Calculations on Cu₃BS₄ (I4̄2m) with HSE06 yield a calculated E_gap of 0.00 eV.

Calculations on YAcCu₂Ge₂ (P3̄m1) with r2SCAN yield an average Bader charge of Y of 1.74 e, an average Bader charge of Ac of 1.65 e, an average Bader charge of Cu of -0.46 e and an average Bader charge of Ge of -1.23 e.

With r2SCAN+rVV10, we obtain for Nb₂Se₉ (P1̄) a Nb-projected mean phonon frequency of 234 cm⁻¹ and a Se-projected mean phonon frequency of 150 cm⁻¹.

Calculations on CaNi₅Cu₇ (Imm2) with r2SCAN yield a Ca 3d PDOS at E_F (states/eV/Ca atom) of 0.13, a Ni 3d PDOS at E_F (states/eV/Ni atom) of 0.91 and a Cu 3d PDOS at E_F (states/eV/Cu atom) of 0.12.